Computed values

1. Nd2Ti2O7 in P21: r2SCAN+U formation energy -3.62 eV/atom
2. NaBeBi in P63/mmc: BEEF-vdW lowest optical phonon at the zone centre (negative if imaginary) 31.00 cm⁻¹
3. Lu2S2BrCl in Pmm2: r2SCAN+rVV10 hole mass (along b) 0.47 m_e, hole mass (along a) 0.64 m_e, hole mass (along c) 26 m_e
4. CrMnCoO4 in Imma: r2SCAN+U Curie Weiss temperature -101 K